MoFe₄Ni₁₅ (P4/mmm) / r2SCAN meta-GGA / distance to the convex hull: 27 meV atom⁻¹ / cohesive energy E_c: 4.79 eV/atom / D(E_F): 0.65 per eV per atom / bare electronic specific heat coefficient γ: 30.6 mJ/(mol K²) / density ρ: 9.04 g cm⁻³
Ni2SbSe3 (R-3m) / r2SCAN+rVV10 / distance to the convex hull: 102 meV atom⁻¹ / cohesive energy E_c: 3.70 eV/atom / D(E_F): 0.46 per eV per atom / bare electronic specific heat coefficient γ: 6.48 mJ/(mol K²) / density ρ: 6.78 g cm⁻³ / DFT+SOC formation energy: -0.250 eV/atom
Zr₂Ti₃Ge₄ (P2₁/c) / r2SCAN meta-GGA / distance to the convex hull: 0.0 meV atom⁻¹ / cohesive energy E_c: 5.44 eV/atom / D(E_F): 0.61 per eV per atom / bare electronic specific heat coefficient γ: 12.96 mJ/(mol K²) / density ρ: 6.67 g cm⁻³
Y₂AuGa (P4/mmm) / r2SCAN meta-GGA / distance to the convex hull: 76 meV atom⁻¹ / cohesive energy E_c: 4.41 eV/atom / D(E_F): 0.48 per eV per atom / bare electronic specific heat coefficient γ: 4.52 mJ/(mol K²) / density ρ: 8.02 g cm⁻³ / DFT+SOC formation energy: -0.796 eV/atom